Calculated properties

Crystal; Space group; System; Theory; Remark; Result
V3WSe8; Cm; at 600 K; r2SCAN+rVV10; -; "50% thermal conductivity accumulation frequency at 100 nm grain size 66 cm^-1; 90% thermal conductivity accumulation frequency at 100 nm grain size 116 cm^-1"
NbV2Te6; C2/m; -; r2SCAN+rVV10; -; V/N 26.8 Å³/atom
KLi2Br3; Immm; -; r2SCAN+rVV10; -; "electron DOS effective mass 0.38 m0; N_c at 300 K 5.8e+18 per cm³; splitting between the lowest and second-lowest conduction bands 1.74 eV; effective mass of holes 1.2 m0; m*_DOS,h 1.3 m0; valence-band effective DOS at 300 K 3.6e+19 per cm³"
TaFe2B4; Immm; -; r2SCAN; doubtful: it includes the strain energy of another functional's geometry; E_form -0.41 eV/atom
Cu2SnSTe2; P3m1; -; MACE-MPA-0 (machine-learned potential); -; lowest q = 0 optical phonon frequency ν_opt (minus sign if imaginary) 21.01 cm^-1
C2H6MnO6P2; P-1; -; r2SCAN+rVV10; -; "linear pressure coefficient of E_g -42.5 meV/GPa; calculated ∂E_g/∂(ln V) 2.39 eV; calculated derivative of the smallest direct gap with respect to ln V 0.88 eV; d(log moment)/d(log volume) 0.00; bulk modulus B 56.1 GPa"
LaCoGa3; I4mm; -; HSE06; -; calculated energy gap 0.00 eV
AgCd2GaSe4; Pmn21; on the lattice of AgCd2GaS4; PBEsol; without LO-TO splitting; ω_max(Γ) 296 cm^-1
Zn2GaPN4; I-4; Mn on Zn's site, site 2a at 0 0 0, in equilibrium with the phases into which the crystal would decompose; r2SCAN with HSE06 band edges; -; formation energy at the VBM for charge state 0 0.33 eV
La8AgCu2(010) surface; C2/m; 7.7 Å film; PET-OMAD-S (machine-learned potential); -; γ_surf 0.68 J/m^2
FeSnOS; P4/nmm; -; r2SCAN; -; "shortest Fe–O distance 2.02 angstrom; shortest Sn–S distance 2.69 angstrom"
Ba2Mg2SnSi; P4mm; -; r2SCAN; -; "colour parameter L* 76; a* value 0.00; CIELAB b* 3; CIELAB chroma 3"
interface between crystalline Hf3Ta and a-HfO2, with 4.5 interfacial O atoms per nm²; -; -; r2SCAN with HSE06 band edges; "a learned potential made the glass; doubtful"; Schottky barrier height for holes 4.313 eV
Ca2Rh5B4; Fmmm; -; r2SCAN; -; "Rh 4d electron count per atom (filled states) 8.3; DOS-weighted average of E − E_F over occupied Rh 4d states -3.13 eV; B 2p electron count per atom (filled states) 2.4; DOS-weighted average of E − E_F over occupied B 2p states -3.83 eV"
β-Ga2O3(20-1) surface; -; Ga termination above O; r2SCAN; -; outward displacement of the outermost Ga atoms relative to the slab centre -0.63 angstrom
Cu4AuBi; F-43m; -; r2SCAN; -; D(E_F) 0.24 per eV per atom